PbV(OH)₂F₃ (P1̄)
functional: r2SCAN+U+rVV10
density-of-states mass md* for holes: 8.0 m₀
effective density of states in the valence band at 300 K: 5.7e+20 cm⁻³
energy separation to the next valence band of the same spin: 0.02 eV

NaC6O2Br4 (P21/c)
functional: r2SCAN+rVV10
density-of-states mass md* for holes: 8.2 m₀
effective density of states in the valence band at 300 K: 5.9e+20 cm⁻³
energy separation to the next valence band of the same spin: 0.00 eV

C₂H₆Ag₂N₁₂ (C2/c)
functional: r2SCAN+rVV10
density-of-states mass md* for holes: 1.9 m₀
effective density of states in the valence band at 300 K: 6.5e+19 cm⁻³
splitting of the top two valence bands: 0.09 eV

MnMoTeO6 (P21212)
functional: r2SCAN+U+rVV10
density-of-states mass md* for holes: 8.6 m₀
effective density of states in the valence band at 300 K: 6.3e+20 cm⁻³
energy separation to the next valence band of the same spin: 0.02 eV